* Fd-3m TiW(100) [bcc (100)] on Cmce Ba5Sb4(001): r2SCAN+rVV10 with HSE06 band edges (remark: this method failed a lab check: a barrier's change between two metals on one substrate) n-type SBH 0.21 eV, p-type SBH 0.51 eV
* cubic nickel monoaluminide (110) contact to cubic calcium oxide (100): r2SCAN+rVV10 with HSE06 band edges (remark: this method failed a lab check: a barrier's change between two metals on one substrate) n-type SBH 2.43 eV, p-type SBH 2.88 eV
* CsCl-type PrHg(110) contact to cubic boron arsenide (110): r2SCAN+rVV10 with HSE06 band edges (remark: this method failed a lab check: a barrier's change between two metals on one substrate; 4f levels left out) n-type SBH 1.39 eV, p-type SBH 0.36 eV
* GdB6 on Ga2AsSb(001): r2SCAN with HSE06 band edges (remark: this method failed its lab check; 4f levels left out) n-type SBH 0.05 eV, p-type SBH 0.36 eV
* NiGa/gallium antimonide (001): r2SCAN with HSE06 band edges (remark: this method failed a lab check: a barrier's change between two contacts on one III–V crystal; this method failed a lab check: a barrier's change between two nitrides or other such compounds on Si or Ge) n-type SBH 0.42 eV, p-type SBH 0.12 eV
* Cr(110) on Nb2O5(110) (B-type pentoxide structure): r2SCAN+rVV10 with HSE06 band edges n-type SBH 0.32 eV
* nickel/gallium phosphide (001): r2SCAN with HSE06 band edges (remark: this method failed a lab check: a barrier's change between two contacts on one III–V crystal; this method failed a lab check: a barrier's change between two nitrides or other such compounds on Si or Ge) n-type SBH 1.19 eV, p-type SBH 1.05 eV; vs lab value: Ni on GaP: Schottky barrier for electrons 1.3 eV (300 K, n-type, chemically etched surface)
* Zr₅Si₃/AlGaN₂(0001): r2SCAN with HSE06 band edges (remark: this method failed its lab check) n-type SBH 1.05 eV, p-type SBH 3.14 eV
* PdBi₂/silicon(110): r2SCAN with HSE06 band edges (remark: this method failed its lab check) n-type SBH 0.68 eV, p-type SBH 0.43 eV
* chromium(100)/ML α-In₂Se₃ (tetrahedral indium down): r2SCAN+rVV10 with HSE06 band edges (remark: the sheet didn't stay whole; this method failed a lab check: a barrier's change between two contacts, against spectra) n-type SBH 0.286 eV, p-type SBH 1.251 eV
* Zr₅Ge₃/silicon(110): r2SCAN with HSE06 band edges n-type SBH 0.163 eV, p-type SBH 0.956 eV
* monolayer PtSe2 on TiTe2: r2SCAN+rVV10 with HSE06 band edges (remark: this method failed a lab check: a barrier's change between two contacts, against spectra) n-type SBH 0.885 eV, p-type SBH 0.856 eV